DFT results

GGA-PBEsol gives Sc₃In in Pm3̄m, cubic a minority-spin transport electron-phonon coupling constant of 0.21.